[r2SCAN+rVV10] SnGe₂S₆ [C2/c]: elastic stiffness C11 = 50.1 GPa, elastic stiffness C12 = 19.4 GPa, elastic stiffness C13 = 15.3 GPa, elastic stiffness C22 = 31.6 GPa, elastic stiffness C23 = 20.8 GPa, elastic stiffness C33 = 42.2 GPa
[r2SCAN+rVV10] ordered MgTe₀.₇₅S₀.₂₅ [Pmn2₁]: elastic stiffness C44 = 12.6 GPa, elastic stiffness C55 = 12.8 GPa, elastic stiffness C66 = 13.5 GPa
[r2SCAN+rVV10] C₁₀H₁₀O₂S₂ [C2/c]: elastic stiffness C44 = 10.4 GPa, elastic stiffness C55 = 5.3 GPa, elastic stiffness C66 = 2.5 GPa, elastic stiffness C15 = -9.8 GPa, elastic stiffness C25 = 1.7 GPa, elastic stiffness C35 = 1.0 GPa
[r2SCAN+rVV10] bismuth pentafluoride [C2/c]: elastic stiffness C44 = 12.6 GPa, elastic stiffness C55 = 18.1 GPa, elastic stiffness C66 = 9.4 GPa, elastic stiffness C15 = -5.1 GPa, elastic stiffness C25 = 2.4 GPa, elastic stiffness C35 = -21.2 GPa
[r2SCAN+rVV10 and r2SCAN] K2S5 [P212121]: elastic stiffness C44 = 8.7 GPa, elastic stiffness C55 = 8.7 GPa, elastic stiffness C66 = 9.1 GPa
[r²SCAN] Sc₂CoNiGa₁₀ [P4/mmm]: elastic stiffness C11 = 203 GPa, elastic stiffness C12 = 33.6 GPa, elastic stiffness C13 = 63.8 GPa, elastic stiffness C33 = 196 GPa, elastic stiffness C44 = 51.0 GPa, elastic stiffness C66 = 47.1 GPa
[r²SCAN] Mg₂CuGe₂ [C2/m]: elastic stiffness C11 = 101 GPa, elastic stiffness C12 = 42.3 GPa, elastic stiffness C13 = 75.2 GPa, elastic stiffness C22 = 148 GPa, elastic stiffness C23 = 50.0 GPa, elastic stiffness C33 = 93.9 GPa
[r²SCAN] Dy₂MgGe₂ [P4/mbm]: elastic stiffness C11 = 137 GPa, elastic stiffness C12 = 44.6 GPa, elastic stiffness C13 = 52.5 GPa, elastic stiffness C33 = 146 GPa, elastic stiffness C44 = 81.3 GPa, elastic stiffness C66 = 71.5 GPa
[r²SCAN] Y₃NiIr₂In₃ [P6̄2m]: elastic stiffness C11 = 160 GPa, elastic stiffness C12 = 83.0 GPa, elastic stiffness C13 = 92.5 GPa, elastic stiffness C33 = 138 GPa, elastic stiffness C44 = 59.8 GPa
[r²SCAN] NiPdTe [Pnma]: elastic stiffness C11 = 199 GPa, elastic stiffness C12 = 93.4 GPa, elastic stiffness C13 = 105 GPa, elastic stiffness C22 = 171 GPa, elastic stiffness C23 = 102 GPa, elastic stiffness C33 = 203 GPa
[r²SCAN] Ba₂Pt₄AgGa₃ [P4̄m2]: elastic stiffness C11 = 128 GPa, elastic stiffness C12 = 63.1 GPa, elastic stiffness C13 = 85.9 GPa, elastic stiffness C33 = 133 GPa, elastic stiffness C44 = 24.1 GPa, elastic stiffness C66 = 4.1 GPa
[r2SCAN+rVV10] C8H6BrCl3O [P-1]: elastic stiffness C11 = 17.2 GPa, elastic stiffness C12 = 6.0 GPa, elastic stiffness C13 = 6.6 GPa, elastic stiffness C22 = 22.0 GPa, elastic stiffness C23 = 8.5 GPa, elastic stiffness C33 = 20.7 GPa
[r²SCAN] beta-yttrium disilicate: elastic stiffness C46 = 27.8 GPa
[r²SCAN] Sr3Ga3TaSi2O14 [P321]: elastic stiffness C11 = 158 GPa, elastic stiffness C12 = 68.1 GPa, elastic stiffness C13 = 76.1 GPa, elastic stiffness C33 = 201 GPa, elastic stiffness C44 = 55.2 GPa, elastic stiffness C14 = 3.1 GPa
[r²SCAN] YMgGe [Pnma]: elastic stiffness C44 = 53.0 GPa, elastic stiffness C55 = 48.6 GPa, elastic stiffness C66 = 71.9 GPa
[r2SCAN+rVV10] AgGa₅Te₈ [C2]: elastic stiffness C46 = -0.1 GPa